CdTa2O6 (cadmium tantalum oxide) (space group #12) by SevenNet-l3i5 (machine-learned potential) => conventional cell volume (Z = 2) 249.2 Å³
TaTi2C2 (tantalum titanium carbide) (space group #194) by PET-OMat-S (machine-learned potential) => conventional cell volume (10 atoms) 127.8 Å³
intermetallic Pd2CuGa (space group #123) by mBEEF => conventional cell volume 54.05 Å³, number of atoms in the cell 4, volume per atom 13.51 Å³
ClF6K2Sb (space group #1) by r²SCAN => unit cell volume 203.1 Å³, number of formula units Z 1
NaBiSe2 (sodium bismuth selenide) (space group #166) by PET-OMat-S (machine-learned potential) => conventional cell volume (hexagonal axes, Z = 3) 331.1 Å³, volume per atom 27.59 Å³
Cd4MnSeTe4 (space group #82) by r2SCAN+rVV10 => unit cell volume 651.2 Å³, number of atoms in the cell 20
FLaO3Se (space group #11) by HSE => unit-cell volume (Z = 2) 235.5 Å³
Sr2MgF6 (space group I4/mmm) by r2SCAN+rVV10 => cell volume 234.7 Å³, number of atoms in the cell 18